Computed values

| Compound | Space group | Theory | Result |
|---|---|---|---|
| epsilon-iron monosilicide | - | DFT (PBE) | volume of the conventional unit cell 88.92 Å³; number of formula units Z 4 |
| Cs4O7Rb2Ti2 | P2_1/c | r2SCAN meta-GGA | volume of the conventional unit cell 694.2 Å³; number of formula units Z 2 |
| Cl6In2KLa | R3 | AM05 | unit cell volume (hexagonal axes, 30 atoms) 1075 Å³; volume per atom 35.84 Å³ |
| B2GaInP4 | Amm2 | PET-MAD-S 1.6 (machine-learned potential) | cell volume V 268.0 Å³; number of atoms in the cell 16 |
| bcc iron | Im-3m | DFT (PBE) | conventional cell volume 22.76 Å³; number of atoms in the cell 2 |
| MoW8Ir3Pt3Al9 | P1 | r2SCAN meta-GGA | unit cell volume (Z = 1) 362.9 Å³ |
| Al18In17P36Sn | Pm | r²SCANh | unit cell volume (Z = 1) 1647 Å³ |
| CuInPd4 | F-43m | MACE-MPA-0 (machine-learned potential) | unit cell volume (Z = 4) 408.0 Å³; volume per atom 17.00 Å³ |
| LiTaOsSi | F-43m | DFT (PBEsol) | unit cell volume (16 atoms) 218.0 Å³ |
| IrPRu | F-43m | r2SCAN meta-GGA | unit-cell volume (12 atoms) 169.0 Å³ |
| NiCo3S4 | C2/m | r²SCAN+rVV10 | volume of the conventional unit cell 1325 Å³; number of atoms in the cell 96 |
| GeSn | F-43m | DFT (PBEsol) | volume of the unit cell 228.1 Å³; number of formula units Z 4; volume per atom 28.51 Å³ |
| HfSe3 (hafnium triselenide) | P2_1/m | HSE06+D3 | unit cell volume (8 atoms) 178.1 Å³ |
| Au4Ag4Ge | I4/mmm | r2SCAN meta-GGA | unit cell volume (Z = 2) 313.9 Å³ |
| Hg2NiWO6 | R3 | r2SCAN meta-GGA | unit-cell volume (hexagonal axes, Z = 6) 857.4 Å³ |
| B2CrFe | Pmc2_1 | MACE-MPA-0 (machine-learned potential) | cell volume (8 atoms) 64.63 Å³ |
| C4H6N4O3S2 | P-1 | r²SCAN+D3(BJ)-ATM | unit cell volume 402.4 Å³; number of formula units Z 2 |
| Ca2Ni12Si7 | P-6 | r2SCAN meta-GGA | unit-cell volume (Z = 1) 265.0 Å³ |
| Pt4Pd6LiNi | I4/mmm | BEEF-vdW | volume of the unit cell (24 atoms) 361.1 Å³ |
| SiGe8C | R3m | HSE06 hybrid DFT | unit cell volume (hexagonal axes, Z = 3) 612.8 Å³; volume per atom 20.43 Å³ |
| Si5GeP8 | Pm | PET-OMAD-S (machine-learned potential) | cell volume V 277.8 Å³; number of atoms in the cell 14 |
| Al4La3O12Y | Im-3m | MACE-MPA-0+D3(BJ) (machine-learned potential) | volume of the conventional unit cell 427.2 Å³; number of formula units Z 2; volume per atom 10.68 Å³ |
| RhSiTi | P6_3/mmc | r2SCAN meta-GGA | volume of the conventional unit cell (Z = 2) 83.71 Å³ |
| Al2BiO6Sc | R32 | r2SCAN meta-GGA | unit-cell volume (hexagonal axes) 304.2 Å³; number of formula units Z 3; volume per atom 10.14 Å³ |